Crystal & Symmetry & Functional & Inverse range of the screening [Å⁻¹] \\
\hline
AlPO4 & Pm & a fit to the RPA's screening (on r2SCAN's bands) & 1.36 \\
tetragonal ordered ZnSe$_{0.5}$S$_{0.5}$ & P$\bar{4}$m2, No. 115 & a fit to the RPA's screening (on r2SCAN's bands) & 1.26 \\
rhombohedral C$_{2}$H$_{2}$B$_{3}$N$_{3}$ & R3m, No. 160 & a fit to the RPA's screening (on r2SCAN's bands) & 1.42 \\
monoclinic GaTe & C2/m, No. 12 & a fit to the RPA's screening (on r2SCAN's bands) & 1.15 \\
hexagonal BaCdOTe & P6$_{3}$mc, No. 186 & a fit to the RPA's screening (on r2SCAN's bands) & 1.19 \\